First-principles data

formula	space group	method	remark	result
Cu₄BN₂Cl	P4/mmm	PBEsol	-	conventional cell volume 94.44 Å³; number of formula units Z 1
RuCo	R-3m	RPBE	not the ground state	unit cell volume (hexagonal axes) 76.15 Å³; number of formula units Z 3
InGa₃P₃As	Amm2	r2SCAN	-	volume of the conventional unit cell 355.2 Å³; number of formula units Z 2
RhPt2Cu4Ni	I4/mmm	r2SCAN+rVV10	-	unit cell volume (16 atoms) 201.2 Å³; volume per atom 12.58 Å³
RuRh	P4/mmm	PBEsol	-	cell volume 26.82 Å³; number of atoms in the cell 2
La₃Cd₂	I4/mmm	r2SCAN	-	volume of the unit cell (10 atoms) 315.3 Å³
Os₂Rh₅Cu	I4/mmm	PET-OMat-S (machine-learned potential)	-	volume of the conventional unit cell 222.4 Å³; number of atoms in the cell 16; volume per atom 13.90 Å³
ScMoN₂	Pnma	revTPSS	-	unit-cell volume (16 atoms) 169.9 Å³; volume per atom 10.62 Å³
TiTa2	P42/mnm	r2SCAN	-	cell volume V 531.9 Å³; number of atoms in the cell 30; volume per atom 17.73 Å³
ZrNb3C2P2	P3m1	r2SCAN+rVV10+SOC	-	unit cell volume 112.3 Å³; number of atoms in the cell 8
InO	I4/mmm	HSE06	-	unit cell volume (Z = 4) 145.3 Å³
Pb₂NbSnO₆	P4/mmm	SevenNet-0 (machine-learned potential)	-	volume of the conventional unit cell (10 atoms) 140.5 Å³
Ca₃Pd₉B₂As	P3̄m1	r2SCAN	-	volume of the conventional unit cell (Z = 1) 256.1 Å³
CdAsP	I212121	HSE06+D3	-	conventional cell volume 269.3 Å³; number of formula units Z 4
CaCuO2	P4/mmm	r2SCAN+U	-	conventional cell volume (Z = 1) 46.72 Å³
W₂AlC	P6₃/mmc	r2SCAN+SOC	-	unit cell volume 104.4 Å³; number of atoms in the cell 8
LiSm₂SbO₆	P2₁/c	r2SCAN	-	volume of the conventional unit cell 244.4 Å³; number of atoms in the cell 20
K2CrTe3O12	C2/m	r2SCAN	-	cell volume 502.6 Å³; number of atoms in the cell 36
Ga₂NAs	P4̄m2	PBEsol	-	unit-cell volume (4 atoms) 65.63 Å³
double perovskite Rb₂NaInF₆	-	HSE06	-	unit cell volume 669.8 Å³; number of atoms in the cell 40
Pb₂ZnWO₆	Pnma	r2SCANh	-	volume of the unit cell (40 atoms) 527.2 Å³
Zn3NCl2I	Pm	PBEsol	-	unit cell volume (Z = 1) 149.1 Å³
Tl2Ca2Pb2Mg3Ge4S16	I-42d	HSE06	-	unit cell volume (116 atoms) 2784 Å³; volume per atom 24.00 Å³
Ca₂AsI	R3̄m	r2SCAN+rVV10	-	volume of the conventional unit cell (hexagonal axes, Z = 3) 365.0 Å³; volume per atom 30.42 Å³
NiTl	P6/mmm	LDA	-	unit cell volume (6 atoms) 102.7 Å³; volume per atom 17.12 Å³
Al₂Te₂S	C222₁	r2SCAN+rVV10	-	unit cell volume 571.4 Å³; number of atoms in the cell 20
Ni6Pd2Sn3Sb	Pmm2	r2SCAN+rVV10	-	unit-cell volume (12 atoms) 190.5 Å³; volume per atom 15.87 Å³
SbAsS3	Pnma	r2SCAN+rVV10	-	unit cell volume (20 atoms) 473.2 Å³
SnCd₃TeSe₃	Fmm2	PET-OMAD-S (machine-learned potential)	-	cell volume V 780.4 Å³; number of atoms in the cell 32
V₄Mo₅	I4/mmm	PBEsol	-	cell volume V (Z = 2) 255.3 Å³
TiWS₂Te₂	P6̄m2	LDA	-	volume of the conventional unit cell 122.7 Å³; number of atoms in the cell 6; volume per atom 20.45 Å³
LiFeB2O5	P-1	r2SCAN+U	-	volume of the unit cell (36 atoms) 336.6 Å³